Simulation summary

formula, space group, theory, conventional cell volume [Å³], number of atoms in the cell
Hf10VSb5, I422, PBE, 682.9, 32